Computed values

Compound & Space group & Theory & Result \\
\hline
Ti$_{3}$TaRh$_{4}$ & Pmma, no. 51 & DFT (r2SCAN) & field gradient Vzz (Ta) -2.39 ×10²¹ V/m²; field gradient's asymmetry (Ta) 0.59; quadrupole coupling size (Ta) 183 MHz; highest NQR line (Ta) 37.8 MHz \\
MgSc$_{2}$O$_{4}$ & Fd-3m, no. 227 & DFT (r2SCAN) & field gradient Vzz (Mg) 0.00 ×10²¹ V/m²; field gradient Vzz (Sc) -1.07 ×10²¹ V/m²; field gradient's asymmetry (Sc) 0.00; quadrupole coupling size (Sc) 5.68 MHz; highest NQR line (Sc) 1.22 MHz; field gradient Vzz (O) 1.39 ×10²¹ V/m² \\
Ba$_{2}$LaMoO$_{6}$ & P2$_{1}$/c, no. 14 & r2SCAN+U & field gradient Vzz (Ba) -7.09 ×10²¹ V/m²; field gradient's asymmetry (Ba) 0.37; quadrupole coupling size (Ba) 40.5 MHz; highest NQR line (Ba) 20.7 MHz; field gradient Vzz (La) 8.11 ×10²¹ V/m²; field gradient's asymmetry (La) 0.38 \\
Hf$_{4}$CoNi & I422, no. 97 & DFT (r2SCAN) & field gradient Vzz (Hf) -16.9 ×10²¹ V/m²; field gradient's asymmetry (Hf) 0.96; quadrupole coupling size (Hf) 1376 MHz; highest NQR line (Hf) 266 MHz; field gradient Vzz (Co) -1.09 ×10²¹ V/m²; field gradient's asymmetry (Co) 0.00 \\
YCo$_{4}$Si$_{6}$ & I-42m, no. 121 & DFT (r2SCAN) & field gradient Vzz (Y) 11.8 ×10²¹ V/m²; field gradient's asymmetry (Y) 0.00; field gradient Vzz (Co) -3.60 ×10²¹ V/m²; field gradient's asymmetry (Co) 0.07; quadrupole coupling size (Co) 36.5 MHz; highest NQR line (Co) 7.83 MHz \\
BaAlBi$_{2}$ & P4/nmm, no. 129 & r2SCAN+rVV10 & field gradient Vzz (Ba) 7.39 ×10²¹ V/m²; field gradient's asymmetry (Ba) 0.00; quadrupole coupling size (Ba) 42.2 MHz; highest NQR line (Ba) 21.1 MHz; field gradient Vzz (Al) -2.36 ×10²¹ V/m²; field gradient's asymmetry (Al) 0.00 \\
Sc$_{2}$Mn$_{3}$Ni & P6$_{3}$/mmc, no. 194 & DFT (r2SCAN) & field gradient Vzz (Sc) 1.30 ×10²¹ V/m²; field gradient's asymmetry (Sc) 0.12; quadrupole coupling size (Sc) 6.92 MHz; highest NQR line (Sc) 1.48 MHz; field gradient Vzz (Mn) -2.49 ×10²¹ V/m²; field gradient's asymmetry (Mn) 0.28 \\
Ta$_{2}$CSe$_{2}$ & R-3m, no. 166 & r2SCAN+rVV10 & field gradient Vzz (Ta) -7.63 ×10²¹ V/m²; field gradient's asymmetry (Ta) 0.00; quadrupole coupling size (Ta) 584 MHz; highest NQR line (Ta) 125 MHz; field gradient Vzz (C) 0.06 ×10²¹ V/m²; field gradient's asymmetry (C) 0.01 \\
In$_{2}$VBr$_{4}$ & Pbam, no. 55 & r2SCAN+U+rVV10 & field gradient Vzz (In) 2.45 ×10²¹ V/m²; field gradient's asymmetry (In) 0.48; quadrupole coupling size (In) 45.7 MHz; highest NQR line (In) 7.47 MHz; field gradient Vzz (V) -0.93 ×10²¹ V/m²; field gradient's asymmetry (V) 0.82 \\
BaNiSb$_{2}$ & Fmm2, no. 42 & r2SCAN+rVV10 & field gradient Vzz (Ba) -3.02 ×10²¹ V/m²; field gradient's asymmetry (Ba) 0.04; quadrupole coupling size (Ba) 17.2 MHz; highest NQR line (Ba) 8.62 MHz; field gradient Vzz (Ni) -0.19 ×10²¹ V/m²; field gradient's asymmetry (Ni) 0.54 \\
YFeGa2 & Cmmm & DFT (r2SCAN) & field gradient Vzz (Y) 3.56 ×10²¹ V/m²; field gradient's asymmetry (Y) 0.19; field gradient Vzz (Fe) 1.67 ×10²¹ V/m²; field gradient's asymmetry (Fe) 0.68 \\
RbAcMo$_{2}$O$_{8}$ & P4/nnc, no. 126 & DFT (r2SCAN) & field gradient Vzz (Mo) -4.89 ×10²¹ V/m²; field gradient's asymmetry (Mo) 0.00; quadrupole coupling size (Mo) 2.60 MHz; highest NQR line (Mo) 0.781 MHz; field gradient Vzz (O) 2.28 ×10²¹ V/m²; field gradient's asymmetry (O) 0.82 \\